First-principles data

[r²SCAN+rVV10 shifted to the HSE06 gap] NaLi2NpI6 (space group R3): refractive index at 589 nm (across c) = 1.97, refractive index at 589 nm (along c) = 1.99
[r2SCAN] NbPd6Au2 (space group P4_2/mnm, #136): nearest neighbours (Nb–Pd) = 2.74 Å, nearest neighbours (Pd–Au) = 2.75 Å
[HSE06] 2H-MoSeS (space group P63mc), Ho on Mo's site (remark: further charges may be stable; 4f levels left out): transition level above valence band (0/-1) = 0.31 eV, transition level below conduction band (0/-1) = 1.05 eV
[r2SCAN] perovskite-type YRh3B: strongest Raman line efficiency = 0 ×10⁻⁹ per cm per sr, total Raman efficiency = 0 ×10⁻⁹ per cm per sr
[r2SCAN] Y3Ir3Ga (space group Cmcm, #63): permittivity at 633 nm (ε1) = -3.1, permittivity at 633 nm (ε2) = 17
[HSE06] layered perovskite BaLa2In2O7 (001) surface, outermost layer O, subsurface 2 In, from the bulk band edges: surface electron affinity = 1.68 eV
[PBEsol+DMFT] TiMnSb (space group P4/nmm, #129), +1.12% shear, axes [001] and [100]: largest lasting moment of a d shell in the paramagnet = 0.307 μB, largest instantaneous moment of a d shell = 1.966 μB, mass enhancement of the quasiparticles = 1.376
[r2SCAN] stannite Cu2BeSnS4: lattice thermal conductivity in its best direction at 300 K by the Boltzmann equation in r2SCAN = 7.24 W/(m K), rise in the lattice thermal conductivity in r2SCAN at 300 K with one isotope of each element = 1.27 %
[LDA] ordered Sn0.5Si0.125Ge0.375 (space group R3m, #160): calculated band gap = 0.00 eV
[PET-MAD-S 1.6 (machine-learned potential)] ordered Ge0.25Si0.75 (space group P-4m2, #115): mean lattice thermal conductivity at 300 K = 84.39 W/(m K), lattice thermal conductivity across the c axis at 300 K = 90.50 W/(m K), lattice thermal conductivity along the c axis at 300 K = 72.17 W/(m K), mean lattice thermal conductivity at 300 K with a single isotope of each element = 94.27 W/(m K); vs measured: Ge0.25Si0.75 (alloy, amorphous): thermal conductivity = 0.76 W/(m K) (298 K, sputtered film, out-of-plane), thermal conductivity = 0.76 W/(m K) (film, differential 3-omega)
[r2SCAN] RbLiSeO4 (space group P63): bulk over shear modulus = 2.07, longitudinal sound speed = 4.08 km/s, transverse sound speed = 2.21 km/s, mean sound speed = 2.47 km/s, Debye temperature = 288 K, minimum lattice thermal conductivity = 0.73 W/(m K)
[PBEsol] Y3HfN4 (space group Cmmm): bulk modulus = 199 GPa
[r2SCAN] Pd2Pt4Sb (space group P1): states at the Fermi level per eV per atom of its element (Pd 4d) = 0.66, states at the Fermi level per eV per atom of its element (Pt 5d) = 0.89, states at the Fermi level per eV per atom of its element (Sb 5s) = 0.13, states at the Fermi level per eV per atom of its element (Sb 5p) = 0.24
[r²SCAN with spin–orbit coupling] BiSiSe3 (space group R-3) (remark: The undoped crystal's own electrons and holes change the coefficient by 10 μV/K or more up to 10¹⁸ per cm³ at 600 K and up to 10¹⁹ at 900 K, and the second set's often at heavier doping and lower temperature too. Those values hang on the gap, and on giving electrons and holes the same relaxation time. r2SCAN usually makes a gap too narrow. HSE06 gives these bands a gap of 0.72 eV): undoped Seebeck coefficient with scattering by density of states (300 K) = -669 μV/K, undoped Seebeck coefficient with scattering by density of states (600 K) = -321 μV/K, undoped Seebeck coefficient with scattering by density of states (900 K) = -168 μV/K
[r2SCAN] MoNiIr (space group P2_1/m, #11) (remark: metallic, and in good metals electrons carry most of the heat): bulk over shear modulus = 2.46, longitudinal sound speed = 5.64 km/s, transverse sound speed = 2.90 km/s, mean sound speed = 3.24 km/s, Debye temperature = 407 K, minimum lattice thermal conductivity = 1.1 W/(m K)
[r2SCAN] Er(IO3)3 (space group P2_1/c, #14): distance to the next valence band = 0.00 eV